Calculated properties

RbAg2Te2 (I4/mmm) | r2SCAN+rVV10 | magnetic moment 0.00 μB per atom
MnIrNiAl (Pmmm) | PBEsol+SOC | magnetic moment 1.08 μB per atom